Calculated properties

* Cu2InAlTe4 (space group I-42m, no. 121): r²SCAN + SOC (remark: The undoped crystal's own electrons and holes change the coefficient by 10 μV/K or more up to 10¹⁸ per cm³ at 600 K and up to 10¹⁹ at 900 K, and the second set's often at heavier doping and lower temperature too. Those values, of which some even have their sign reversed, hang on the gap, and on giving electrons and holes the same relaxation time. r2SCAN usually makes a gap too narrow. HSE06 gives these bands a gap of 1.00 eV) Seebeck coefficient S of the undoped material at 300 K -366 μV/K, Seebeck coefficient S of the undoped material at 600 K -209 μV/K, Seebeck coefficient S of the undoped material at 900 K -147 μV/K
* MgHg2Cd2Te5 (space group I-4m2): r²SCAN + SOC (remark: The undoped crystal's own electrons and holes change the coefficient by 10 μV/K or more up to 10¹⁸ per cm³ at 600 K and up to 10¹⁹ at 900 K, and the second set's often at heavier doping and lower temperature too. Those values, of which some even have their sign reversed, hang on the gap, and on giving electrons and holes the same relaxation time. r2SCAN usually makes a gap too narrow. HSE06 gives these bands a gap of 0.77 eV) Seebeck coefficient S of the undoped material at 300 K -619 μV/K, Seebeck coefficient S of the undoped material at 600 K -312 μV/K, Seebeck coefficient S of the undoped material at 900 K -209 μV/K